Simulation summary

1. Tl2SrSnCl6 (thallium strontium tin chloride) in R3, #146, 119Sn Mössbauer spectrum: r2SCAN+rVV10 Sn isomer shift relative to CaSnO3 or SnO2 4.27 mm/s, nuclear quadrupole splitting of Sn 0.03 mm/s, Vzz at the Sn nucleus -0.33 ×10²¹ V/m², Sn-site field-gradient asymmetry parameter 0.00
2. intermetallic Ag5Au5Sn2 in C2/m, #12, 119Sn Mössbauer spectrum: r²SCAN Sn isomer shift relative to CaSnO3 or SnO2 2.16 mm/s
3. La2Y3Sn2 in C2/m, 119Sn Mössbauer spectrum: r²SCAN Sn isomer shift relative to CaSnO3 or SnO2 1.79 mm/s, nuclear quadrupole splitting of Sn -0.59 mm/s, Vzz at the Sn nucleus 6.45 ×10²¹ V/m², Sn-site field-gradient asymmetry parameter 0.83
4. ScSnTe (scandium tin telluride) in P4/nmm, #129, 119Sn Mössbauer spectrum: r2SCAN+rVV10 Sn isomer shift relative to CaSnO3 or SnO2 2.09 mm/s, nuclear quadrupole splitting of Sn 1.32 mm/s, Vzz at the Sn nucleus -16.0 ×10²¹ V/m², Sn-site field-gradient asymmetry parameter 0.00
5. Ra2YbSnO6 in Fm-3m, 119Sn Mössbauer spectrum: r²SCAN Sn isomer shift relative to CaSnO3 or SnO2 0.16 mm/s, nuclear quadrupole splitting of Sn 0.21 mm/s, Vzz at the Sn nucleus -2.57 ×10²¹ V/m², Sn-site field-gradient asymmetry parameter 0.09
6. Mg3InSn2 in Cmmm, 119Sn Mössbauer spectrum: r²SCAN Sn isomer shift relative to CaSnO3 or SnO2 2.41 mm/s, nuclear quadrupole splitting of Sn 0.92 mm/s, Vzz at the Sn nucleus -11.1 ×10²¹ V/m², Sn-site field-gradient asymmetry parameter 0.02
7. Ba2SnAs2 (barium tin arsenide) in P4/mbm, #127, 119Sn Mössbauer spectrum: r2SCAN+rVV10 Sn isomer shift relative to CaSnO3 or SnO2 2.72 mm/s, nuclear quadrupole splitting of Sn 3.13 mm/s, Vzz at the Sn nucleus -37.8 ×10²¹ V/m², Sn-site field-gradient asymmetry parameter 0.00
8. Mn2Sn(PO4)3 in R-3c, 119Sn Mössbauer spectrum: r²SCAN Sn isomer shift relative to CaSnO3 or SnO2 0.03 mm/s, nuclear quadrupole splitting of Sn 0.72 mm/s, Vzz at the Sn nucleus -7.75 ×10²¹ V/m², Sn-site field-gradient asymmetry parameter 0.87
9. intermetallic BaZn2InSn in P4/nmm, #129, 119Sn Mössbauer spectrum: r²SCAN Sn isomer shift relative to CaSnO3 or SnO2 1.88 mm/s, nuclear quadrupole splitting of Sn -0.12 mm/s, Vzz at the Sn nucleus 1.44 ×10²¹ V/m², Sn-site field-gradient asymmetry parameter 0.00
10. Ag2CdSnS4 (silver cadmium tin sulfide) in Pm, #6, 119Sn Mössbauer spectrum: r2SCAN+rVV10 Sn isomer shift relative to CaSnO3 or SnO2 1.52 mm/s, nuclear quadrupole splitting of Sn 0.98 mm/s, Vzz at the Sn nucleus -11.6 ×10²¹ V/m², Sn-site field-gradient asymmetry parameter 0.36
11. Mg30ZnSnO32 (magnesium zinc tin oxide) in P4/mmm, #123, 119Sn Mössbauer spectrum: r²SCAN Sn isomer shift relative to CaSnO3 or SnO2 4.20 mm/s, nuclear quadrupole splitting of Sn -0.09 mm/s, Vzz at the Sn nucleus 1.04 ×10²¹ V/m², Sn-site field-gradient asymmetry parameter 0.00
12. intermetallic Y3IrPt2Sn3 in P-62m, #189, 119Sn Mössbauer spectrum: r²SCAN Sn isomer shift relative to CaSnO3 or SnO2 1.58 mm/s, nuclear quadrupole splitting of Sn -0.63 mm/s, Vzz at the Sn nucleus 6.65 ×10²¹ V/m², Sn-site field-gradient asymmetry parameter 0.95
13. intermetallic Ba3Pd4Sn2 in C2/m, #12, 119Sn Mössbauer spectrum: r²SCAN Sn isomer shift relative to CaSnO3 or SnO2 1.76 mm/s, nuclear quadrupole splitting of Sn -0.35 mm/s, Vzz at the Sn nucleus 4.27 ×10²¹ V/m², Sn-site field-gradient asymmetry parameter 0.12